Simulation summary

Q: What does r²SCAN with HSE06 band edges give for an As antisite on the Al site in CuAu-ordered AlAs₂Ga (space group P4̄m2) (in the growth limit that most favours this defect)?
A: The E_form at the VBM (q = +2) is 0.06 eV, the E_form at the VBM (q = +1) is 0.56 eV, the E_form at the VBM (q = 0) is 1.52 eV, the E_form at the VBM (q = -1) is 3.51 eV and the E_form at the VBM (q = -2) is 5.58 eV.

Task: estimate the r²SCAN with HSE06 band edges result for N vacancy in NaLiB2N2H10 (space group P-1) (site 2i at 0.11 0.76 0.14, in equilibrium with the phases into which the crystal would decompose).
Answer: E_form at the VBM (q = +1) -1.75 eV, E_form at the VBM (q = 0) 2.13 eV and E_form at the VBM (q = -1) 5.24 eV

Q: What does r²SCAN+rVV10 with HSE06 band edges give for N on the Te site in mercury cadmium telluride HgCd₂Te₃ (space group Cmc2₁) (8b lattice site, (x, y, z) = (0.17, 0.33, 0.87), growth limit where this defect forms most easily)?
A: The E_form at the VBM (q = +1) is 4.69 eV, the E_form at the VBM (q = 0) is 4.15 eV and the E_form at the VBM (q = -1) is 4.19 eV.

Q: What does r²SCAN with HSE06 band edges give for Mg vacancy in CuMg2AlSe4 (space group I-42m) (in the growth that favours it most)?
A: The E_form at the VBM (q = +2) is 2.13 eV and the E_form at the VBM (q = -2) is 3.68 eV.

Q: What does r²SCAN with HSE06 band edges give for F on the S site in cadmium zinc sulfide CdZnS₂ (space group Pmc2₁) (2b lattice site, (x, y, z) = (0.5, 0.35, 0.85), growth limit where this defect forms most easily)?
A: The E_form at the VBM (q = +1) is -0.73 eV and the E_form at the VBM (q = -1) is 3.32 eV.

Task: estimate the r²SCAN+rVV10 with HSE06 band edges result for N on the S site in silver cadmium indium sulfide AgCdInS₃ (space group Cm) (under growth conditions most conducive to the defect, on the 2a site at (0.17, 0, 0.91)) (remark: further charges may be stable).
Answer: E_form at the VBM (q = -1) 4.04 eV

Task: estimate the r²SCAN+rVV10 with HSE06 band edges result for F on the Te site in rock-salt PbTe (in the growth limit that most favours this defect).
Answer: E_form at the VBM (q = +1) 0.43 eV and E_form at the VBM (q = -1) 2.19 eV

Task: estimate the r²SCAN with HSE06 band edges result for F on Se's site in Cu2Al2Se3S (space group C2) (site 2a at 0 0.73 0, in the growth that favours it most).
Answer: E_form at the VBM (q = +1) 0.90 eV and E_form at the VBM (q = -1) 4.63 eV